Calculated properties

crystal  symmetry  functional  result
monoclinic TlMnVBr6  C2  r²SCAN+U+rVV10  Mn magnetic moment 4.54 Bohr magnetons; V magnetic moment 1.87 Bohr magnetons
Sr2FeTcO6  I4/m  r²SCAN+U  Fe magnetic moment 3.93 Bohr magnetons; Tc magnetic moment -1.00 Bohr magnetons
triclinic Ag2MoCl6  P-1  r²SCAN+U+rVV10  Mo magnetic moment 1.49 Bohr magnetons
tetragonal TaFe2Pd  P4/mmm  r²SCAN  Ta magnetic moment -0.70 Bohr magnetons; Fe magnetic moment 2.16 Bohr magnetons; Pd magnetic moment -0.08 Bohr magnetons
orthorhombic Cs3CuBr5  Ibam  r²SCAN+rVV10  Cu magnetic moment 0.53 Bohr magnetons
monoclinic CsAgPuCl5  C2/c  r²SCAN+rVV10  Pu magnetic moment 4.70 Bohr magnetons
cubic Ra2MnNpO6  Fm-3m  r²SCAN+U  Mn magnetic moment 4.15 Bohr magnetons; Np magnetic moment 1.29 Bohr magnetons; O magnetic moment -0.04 Bohr magnetons
trigonal RbK2Gd(AsO4)2  P-3m1  r²SCAN  Gd magnetic moment 6.85 Bohr magnetons
GdYCr2O8  I-4m2  r²SCAN+U  Gd magnetic moment 6.88 Bohr magnetons
FeVSe2  P-4m2  r²SCAN+rVV10  Fe magnetic moment 2.83 Bohr magnetons; V magnetic moment -1.61 Bohr magnetons; Se magnetic moment 0.06 Bohr magnetons
orthorhombic Sr3MnBr8  C222  r²SCAN+U+rVV10  Mn magnetic moment 4.57 Bohr magnetons
rhombohedral Rh3PdPt3  R-3  r²SCAN  Rh magnetic moment 0.97 Bohr magnetons; Pd magnetic moment 0.37 Bohr magnetons; Pt magnetic moment 0.36 Bohr magnetons
monoclinic V3FePt6  P21/m  r²SCAN  Fe magnetic moment -3.22 Bohr magnetons
K2TlNpCl6  P21/c  r²SCAN+rVV10  Np magnetic moment 3.68 Bohr magnetons
rhombohedral Li8PuS6  R-3  r²SCAN  Pu magnetic moment 3.99 Bohr magnetons; S magnetic moment -0.03 Bohr magnetons
trigonal BaEuZn2O2Se2  P3m1  r²SCAN  Eu magnetic moment 6.66 Bohr magnetons
rhombohedral YTi6Ge4  R-3m  r²SCAN  Ti magnetic moment 0.80 Bohr magnetons
ZrTi3Zn8  P3m1  r²SCAN  Zr magnetic moment 0.50 Bohr magnetons
rhombohedral RbNa2UBr6  R3  r²SCAN+U  U magnetic moment 2.79 Bohr magnetons
tetragonal Mn2FeCuN  P4/mmm  r²SCAN  Mn magnetic moment 3.15 Bohr magnetons; Fe magnetic moment 2.44 Bohr magnetons; Cu magnetic moment 0.07 Bohr magnetons
orthorhombic Co2MnS4  Imma  r²SCAN  Mn magnetic moment 3.39 Bohr magnetons
monoclinic KPuGeSe4  P21  r²SCAN+rVV10  Pu magnetic moment 4.86 Bohr magnetons
rhombohedral GdNiO3 (gadolinium nickelate)  R-3c  r²SCAN+U  Ni magnetic moment 1.17 Bohr magnetons; O magnetic moment -0.08 Bohr magnetons
tetragonal Na5Cm4Si4O17  I-4  r²SCAN  local magnetic moment on Cm 6.28 Bohr magnetons